Rb4La3CeS8 in R-3m was studied in r2SCAN+rVV10, where its electron DOS mass m$_{de}$ equals 1.4 mₑ, its conduction band effective density of states N$_c$ at 300 K equals 4e+19 cm^-3, its splitting between the lowest CB and the next like-spin CB equals 0.00 eV, its energy of the opposite-spin conduction band minimum above the CBM equals 0.04 eV, its effective hole mass for density of states calculations equals 16 mₑ and its effective density of states in the valence band at 300 K equals 1.6e+21 cm^-3.

Within DFT-r2SCAN, CuAlZrS4 in Imma is found to have an electron DOS mass m$_{de}$ of 0.24 mₑ, a conduction band effective density of states N$_c$ at 300 K of 2.9e+18 cm^-3, an energy separation to the next conduction band of 0.48 eV, an effective mass (holes) of 0.70 mₑ, an effective hole mass for density of states calculations of 0.97 mₑ and an effective density of states in the valence band at 300 K of 2.4e+19 cm^-3.